Calculated properties

Na₃FeSn₃S₈ [R3̄m, No. 166] by r²SCAN => 3d-projected electron count per Fe site in the occupied bands 6.3, occupied Fe 3d band centre relative to EF -3.82 eV, 5s-projected electron count per Sn site in the occupied bands 1.3, occupied Sn 5s band centre relative to EF -8.23 eV, 5p-projected electron count per Sn site in the occupied bands 1.9, 3p-projected electron count per S site in the occupied bands 4.8